{"formula": "Zr2TaC2", "sg": "C2/c", "xc": "r2SCAN+rVV10", "interfacial adhesion work with MgO(001) computed using r2SCAN+rVV10 [J/m2]": 0.74, "specific interfacial energy σ with the (001) face of MgO calculated using r2SCAN+rVV10 [J/m2]": 2.77, "ratio of work of adhesion to work of cohesion for the interface with MgO(001) (DFT, r2SCAN+rVV10)": 0.16}
{"formula": "La3AlGe", "sg": "Fmmm", "xc": "r2SCAN+rVV10", "interfacial adhesion work with MgO(001) computed using r2SCAN+rVV10 [J/m2]": 0.66, "ratio of work of adhesion to work of cohesion for the interface with MgO(001) (DFT, r2SCAN+rVV10)": 0.31}